{"compound": "Te3SeO8", "space_group": "P-1", "method": "r²SCAN+rVV10", "calculated density [g/cc]": 5.60, "E_hull (compound itself excluded from the hull) [meV/atom]": -6, "atomization energy per atom [eV/atom]": 3.79}
{"compound": "CoTi₂S₄", "space_group": "C2/m", "method": "r2SCAN", "calculated density [g/cc]": 4.12, "E_hull (compound itself excluded from the hull) [meV/atom]": -4, "atomization energy per atom [eV/atom]": 5.04, "electronic density of states at the Fermi level N(E_F) [per eV per atom]": 0.38}
{"compound": "MnPt₇", "space_group": "I4/mmm", "method": "PBEsol", "calculated density [g/cc]": 19.98, "average nearest-neighbour interatomic distance [Å]": 2.724, "cell length a [Å]": 3.891, "lattice parameter c [Å]": 15.60, "avg. NN distance at the Pt site (8 neighbors) [Å]": 2.737}
{"compound": "K₂NaAl₃Sn₁₅", "space_group": "P1", "method": "r²SCAN+rVV10", "calculated density [g/cc]": 4.83, "E_hull (compound itself excluded from the hull) [meV/atom]": 40, "atomization energy per atom [eV/atom]": 3.25}
{"compound": "a-Ge₆As₁₆Te₇₈ (at.%)", "method": "r²SCAN+rVV10", "remark": "a learned potential made the glass", "mass density (ρ) [g/cc]": 5.490, "Young's modulus (Y) [GPa]": 18.1, "⟨CN⟩": 2.41, "avg. bond length [Å]": 2.728, "formation energy E_f [eV/atom]": 0.111}
{"compound": "V₉Nb₄", "space_group": "R-3m", "method": "PBEsol", "calculated density [g/cc]": 7.243, "average nearest-neighbour interatomic distance [Å]": 2.549, "cell length a [Å]": 4.953, "lattice parameter c [Å]": 26.87, "d_avg (Nb site to first-shell neighbours) [Å]": 2.933}
{"compound": "a-Ge₄₃Sb₂₅Se₃₂ (at.%)", "method": "r²SCAN+rVV10", "remark": "a learned potential made the glass", "mass density (ρ) [g/cc]": 5.25}
{"compound": "a-Ge₂₉Sb₁₄Se₅₇ (at.%)", "method": "r²SCAN+rVV10", "remark": "a learned potential made the glass", "mass density (ρ) [g/cc]": 4.810, "Young's modulus (Y) [GPa]": 23.632, "⟨CN⟩": 2.760, "avg. bond length [Å]": 2.499, "formation energy E_f [eV/atom]": -0.165}